DFT results

Compound & Space group & Functional & Result \\
\hline
C16H14O4S2 & P-1 & r2SCAN+rVV10 & distance between the nearest carbon and hydrogen atoms 1.08 Å; distance between the nearest carbon and oxygen atoms 1.22 Å; nearest-neighbour C–C distance 1.38 Å; distance between the nearest carbon and sulfur atoms 1.77 Å \\
Y2CuAuSi2 & P-6m2 & r2SCAN & distance between the nearest gold and silicon atoms 2.41 Å; distance between the nearest copper and silicon atoms 2.41 Å; distance between the nearest yttrium and silicon atoms 3.07 Å \\